Computed values

crystal	symmetry	functional	result
Mn(N2H5)2(SO4)2	P-1	r²SCAN+U+rVV10	Mn rms displacement from equilibrium along a, ⟨u_a²⟩^(1/2), at 298 K 0.106 Å; rms displacement of Mn along the b axis at 298 K 0.111 Å; √⟨u_c²⟩ of Mn at 298 K 0.117 Å; N rms displacement from equilibrium along a, ⟨u_a²⟩^(1/2), at 298 K 0.116 Å; rms displacement of N along the b axis at 298 K 0.122 Å; √⟨u_c²⟩ of N at 298 K 0.119 Å
In2Al4P3As3	P3m1, #156	DD-r²SCANH	calculated largest Eg near the Fermi energy 1.874 eV; calculated HOMO-LUMO energy gap ΔEHL 1.874 eV
Rb4SnGe3Sb2Bi2	Cm, #8	PET-OMat-S+D3(BJ) (machine-learned potential)	VRH shear modulus G 13.16 GPa; E_VRH 33.42 GPa; highest zone-center phonon frequency of the computed cell 204.8 1/cm; energy of mixing ΔE_mix (reference states: Rb2Sn2SbBi and Rb2Ge2SbBi, both in space group P3m1) 5.575 meV atom⁻¹; isotropic Poisson ratio (VRH) 0.270; speed of sound (longitudinal, polycrystalline) 2.842 km s⁻¹
NH4CdCl3-type SrHfSe3	-	r²SCAN+rVV10	formation enthalpy -1.88 eV/atom